Simulation summary

formula, symmetry, theory, volume [Å³/atom]
MgNiSnO(PO₄)₂, Pnma, r2SCAN+U, 12.2